At the r2SCAN+rVV10 with HSE06 band edges level, I4/mcm CuAl2(110) on Cmme Pb2OClF(010) (remark: this method failed a lab check: a barrier's change between two metals on one substrate) shows an n-type Schottky barrier height of 0.54 eV and a p-type Schottky barrier height of 2.80 eV.
At the r2SCAN with hybrid band edges level, a-BTbO<sub>3</sub> on a GaAs substrate (remark: a learned potential made the glass; this method failed its lab check; 4f levels left out) shows a ΔE<sub>c</sub> (BTbO<sub>3</sub> relative to GaAs) of 2.703 eV and a ΔE<sub>v</sub> (hole barrier) of 3.222 eV.
At the r2SCAN with hybrid band edges level, a-Hf<sub>0.8</sub>Al<sub>0.2</sub>O<sub>1.9</sub> on a Si substrate (remark: a learned potential made the glass; this method failed its lab check) shows a ΔE<sub>c</sub> (Hf<sub>0.8</sub>Al<sub>0.2</sub>O<sub>1.9</sub> relative to Si) of 1.448 eV and a ΔE<sub>v</sub> (hole barrier) of 3.825 eV.
According to r2SCAN with HSE06 band edges, a Sr contact on diamond (110) (remark: this method failed its lab check) has an n-type Schottky barrier height of 3.88 eV and a p-type Schottky barrier height of 1.41 eV.
At the r2SCAN+rVV10 with HSE06 band edges level, cubic Y<sub>2</sub>O<sub>3</sub> (110) contacted by hexagonal NbB<sub>2</sub> (10-11) (remark: this method failed a lab check: a barrier's change between two metals on one substrate) shows an n-type Schottky barrier height of 1.93 eV and a p-type Schottky barrier height of 3.75 eV.
At the r2SCAN+rVV10 with HSE06 band edges level, trigonal GeO<sub>2</sub> (10-10) contacted by orthorhombic Cu<sub>3</sub>Sn (100) (remark: this method failed a lab check: a barrier's change between two metals on one substrate) shows an n-type Schottky barrier height of 1.69 eV and a p-type Schottky barrier height of 3.74 eV.
According to r2SCAN+rVV10 with HSE06 band edges, CoAl(110) on YF3(001) (β-YF3 structure) has an n-type Schottky barrier height of 3.84 eV.
At the r2SCAN with HSE06 band edges level, a TiNi contact on Si (111) (remark: this method failed its lab check) shows an n-type Schottky barrier height of 0.36 eV and a p-type Schottky barrier height of 0.76 eV.